Calculated properties

## monoclinic hafnium triselenide (P2_1/m, No. 11)
r2SCAN+D3(BJ) results
mean atomic volume: 24 Å³ per atom

## Fd-3m LuIr2(111) on P-3m1 ZrSe2(0001)
r2SCAN+rVV10 results
shortest interatomic distance across the interface: 2.48 Å
interfacial dipole energy: -1.43 eV

## triclinic AgAlSi3O8 (P-1, No. 2)
r²SCAN results
ΔE(VB1–VB2): 0.02 eV

## orthorhombic RhCoCuAl3(0 1 0) surface (Amm2, No. 38), 4.1 Å slab
r²SCAN results
specific surface energy: 1.8 J/m²

## rhombohedral CdGaPS (R3m, No. 160), C atom occupying a P lattice site, under the most favorable growth conditions for the defect
r2SCAN with HSE06 band edges results
formation energy in the 0 charge state with the Fermi level at the valence band maximum: 3.10 eV
formation energy in the -1 charge state with the Fermi level at the valence band maximum: 3.16 eV

## tetragonal AgCd2AlTe4 (I-42m, No. 121), (001) in-plane biaxial strain of -1.5%
GGA-PBEsol results
strain energy per atom: 2.040 meV/atom
mean in-plane stress σ∥ (positive = tensile): -0.690 GPa

## Ba3PTe (P21/m)
r2SCAN+rVV10 results
modulus of rigidity (G): 12.1 GPa
Young's modulus: 31.6 GPa
Poisson's ratio: 0.31
ρ_calc: 4.34 g/cm^3
K: 27.5 GPa
elastic anisotropy index Aᵁ: 2.3

## orthorhombic thorium diselenide (Pnma, No. 62)
r2SCAN+rVV10 results
Pugh's ductility index (B/G): 2.67
longitudinal sound velocity: 3.93 km s⁻¹
vt: 1.97 km s⁻¹
average sound velocity: 2.21 km s⁻¹
Debye temperature θD: 223 K
minimum lattice contribution to the thermal conductivity: 0.51 W m-1 K-1